First-principles data

formula; symmetry; functional; remark; total spin moment [μB/formula unit]
cubic ScTaF8 (scandium tantalum fluoride); Pm-3m, cubic; r²SCAN+rVV10; -; 0.00
orthorhombic Ba2MnO3 (barium manganese oxide); Immm, orthorhombic; HSEsol; another spin order may be lower; 3.15